Computed values

Zn₂MnSbO₆ in P1, triclinic; r2SCAN+U and HSE06; electronic contribution to the dielectric constant 4.49; ionic part of the relative permittivity 10.7; refractive index (RI) 2.12; birefringence 0.152; sub-gap reflectivity R 0.129; electronic polarisability 13.8 Å³ per formula unit
Sr₂(SO₃)(SO₄) in Cm, monoclinic; HSE06; electronic contribution to the dielectric constant 2.56; refractive index (RI) 1.60; birefringence 0.062; sub-gap reflectivity R 0.053; electronic polarisability 13.4 Å³ per formula unit
Cs₃CdCl₅ (cesium cadmium chloride) in I4/mcm, tetragonal; HSE06; electronic contribution to the dielectric constant 2.60; refractive index (RI) 1.61; birefringence 0.002; sub-gap reflectivity R 0.055; electronic polarisability 25.8 Å³ per formula unit
L-SbOF in Pnma, orthorhombic; HSE06; electronic contribution to the dielectric constant 3.72; refractive index (RI) 1.93; birefringence 0.308; sub-gap reflectivity R 0.101; electronic polarisability 5.49 Å³ per formula unit
Cu₂HfTe₂S in C2/m, monoclinic; r2SCAN; electronic contribution to the dielectric constant 11.0; ionic part of the relative permittivity 3.02; refractive index (RI) 3.32; birefringence 0.519; sub-gap reflectivity R 0.288; electronic polarisability 25.6 Å³ per formula unit
Sn₅O₂(PO₄)₂ in P-1, triclinic; HSE06; electronic contribution to the dielectric constant 3.78; refractive index (RI) 1.94; birefringence 0.076; sub-gap reflectivity R 0.103; electronic polarisability 34.2 Å³ per formula unit
SrCaMgSbP in Cmc2₁, orthorhombic; r2SCAN and r2SCAN+rVV10; electronic contribution to the dielectric constant 7.92; ionic part of the relative permittivity 6.29; refractive index (RI) 2.81; birefringence 0.078; sub-gap reflectivity R 0.226; electronic polarisability 23.6 Å³ per formula unit
K4P2O7 in P63/mmc; HSE06; electronic contribution to the dielectric constant 2.16; refractive index (RI) 1.47; birefringence 0.014; sub-gap reflectivity R 0.036; electronic polarisability 15.1 Å³ per formula unit [measured: K4P2O7 (phase not stated): refractive index = 1.502 (at 589 nm, along c)]
DyCuW₂O₈ (dysprosium copper tungsten oxide) in P-1, triclinic; HSE06; electronic contribution to the dielectric constant 4.39; refractive index (RI) 2.10; birefringence 0.198; sub-gap reflectivity R 0.125; electronic polarisability 19.5 Å³ per formula unit
Ba2CaO3 in P-3m1; r2SCAN; electronic contribution to the dielectric constant 3.87; ionic part of the relative permittivity 31.5; refractive index (RI) 1.97; birefringence 0.002; sub-gap reflectivity R 0.106; electronic polarisability 13.0 Å³ per formula unit
BaAl(BO3)F2 in P-62c; r2SCAN; electronic contribution to the dielectric constant 2.67; ionic part of the relative permittivity 6.24; refractive index (RI) 1.63; birefringence 0.038; sub-gap reflectivity R 0.058; electronic polarisability 8.27 Å³ per formula unit
K₃NbSe₄ (potassium niobium selenide) in Pnma, orthorhombic; HSE06; electronic contribution to the dielectric constant 4.12; refractive index (RI) 2.03; birefringence 0.056; sub-gap reflectivity R 0.116; electronic polarisability 31.0 Å³ per formula unit
RbHTeOF₄ in C2/c, monoclinic; HSE06; electronic contribution to the dielectric constant 2.20; refractive index (RI) 1.48; birefringence 0.042; sub-gap reflectivity R 0.038; electronic polarisability 8.99 Å³ per formula unit
CrVO4-type InPO₄; r2SCAN; electronic contribution to the dielectric constant 3.04; ionic part of the relative permittivity 5.50; refractive index (RI) 1.74; birefringence 0.021; sub-gap reflectivity R 0.073; electronic polarisability 7.05 Å³ per formula unit [measured: refractive index = 1.608 (orthorhombic, least principal value)]
BaGa₂Si₂O₈ in C2/c, monoclinic; revPBE; electronic contribution to the dielectric constant 2.81
SrMn₂(P₂O₇)₂ in P-1, triclinic; HSE06; electronic contribution to the dielectric constant 2.99; refractive index (RI) 1.73; birefringence 0.112; sub-gap reflectivity R 0.071; electronic polarisability 24.5 Å³ per formula unit
Ta(PO4)2 in Pnma; r2SCAN shifted to the HSE06 gap; electronic contribution to the dielectric constant 5.38; Δn (long-wavelength limit) 1.010; optical anisotropy Δn (589 nm) 1.115; E_onset (direct absorption, α = 1/μm) 1.07 eV; calculated absorption onset energy minus bandgap 0.00 eV; E_onset (direct absorption, α = 10/μm) 1.10 eV
KLiSe in P4/nmm; r2SCAN; electronic contribution to the dielectric constant 3.71; ionic part of the relative permittivity 4.13; refractive index (RI) 1.93; birefringence 0.041; sub-gap reflectivity R 0.100; electronic polarisability 8.28 Å³ per formula unit
Ba₄La₂RuSbO₁₂ in C2/m, monoclinic; r2SCAN and HSE06; electronic contribution to the dielectric constant 4.37; ionic part of the relative permittivity 20.8; refractive index (RI) 2.09; birefringence 0.021; sub-gap reflectivity R 0.124; electronic polarisability 40.2 Å³ per formula unit
Ag₂CuP₄O₁₂ in C2/c, monoclinic; HSE06; electronic contribution to the dielectric constant 2.79; refractive index (RI) 1.67; birefringence 0.021; sub-gap reflectivity R 0.063; electronic polarisability 21.7 Å³ per formula unit
Mg3Nb2O8 in C2/m; HSE06; electronic contribution to the dielectric constant 3.36; refractive index (RI) 1.83; birefringence 0.043; sub-gap reflectivity R 0.086; electronic polarisability 16.1 Å³ per formula unit
MgGa₂SiN₄ in I-42m, tetragonal; r2SCAN; electronic contribution to the dielectric constant 4.78; ionic part of the relative permittivity 4.24; refractive index (RI) 2.19; birefringence 0.016; sub-gap reflectivity R 0.139; electronic polarisability 11.7 Å³ per formula unit
YP₃O₉ in P2₁/m, monoclinic; r2SCAN; electronic contribution to the dielectric constant 2.44; ionic part of the relative permittivity 3.12; refractive index (RI) 1.56; birefringence 0.023; sub-gap reflectivity R 0.048; electronic polarisability 14.6 Å³ per formula unit
Cu₂VO₅ (copper vanadium oxide) in Pnnm, orthorhombic; HSE06; electronic contribution to the dielectric constant 5.99; refractive index (RI) 2.45; birefringence 0.572; sub-gap reflectivity R 0.176; electronic polarisability 15.5 Å³ per formula unit